RuSr2LiO6 in P21/c was studied in r2SCAN meta-GGA, where its local magnetic moment on Ru equals 0.55 μB.

Within HSE06 hybrid DFT, platinum diselenide (PtSe2) in Fd-3m is found to have a theoretical energy gap of 1.30 eV. Experiment gives PtSe2 (1T, P-3m1) a band gap of 0.62 eV (film, bilayer, scanning tunneling spectroscopy).

Within r2SCAN+rVV10, Bi8Sn3 in P-1 is found to have a mean Sn Bader volume of 28.3 Å³ and a mean Bi Bader volume of 32.9 Å³.

bismuth(III) telluride (Bi2Te3) in R-3c was studied in r2SCAN meta-GGA, where its density equals 6.914 g/cm3, its average distance from each atom to its closest neighbor equals 3.138 angstrom, its lattice parameter along the a axis equals 7.915 angstrom, its length of lattice vector c equals 21.27 angstrom and its mean distance between the tellurium site and the 4 closest atoms equals 3.147 angstrom. Experimentally, Bi2Te3 (tellurobismuthite, Bi2Te2S type, R-3m) has a density of 7.862 g/cm³ (298 K, X-ray diffraction).

Within r2SCAN meta-GGA, V4AuAlC2 in P-6m2 is found to have a shortest V–C distance of 2.00 angstrom, a shortest V–Al distance of 2.74 angstrom and a shortest V–Au distance of 2.80 angstrom.

RhNi4Mo in F-43m was studied in r2SCAN meta-GGA, where its molecular-field ordering temperature equals 182 K and its ΘCW equals 182 K.

Within MS0, Cd3AlGa2Bi3Te3 in Cc (remark: doubtful: it includes the strain energy of another functional's geometry) is found to have a formation energy per atom of -0.20 eV/atom.

Within r2SCAN+U, VZnMg6O8 in P4/mmm (temp. 300 K) is found to have a frequency below which phonons contribute 50% of κL in 100 nm grains of 202 cm-1 and a frequency below which phonons contribute 90% of κL in 100 nm grains of 382 cm-1.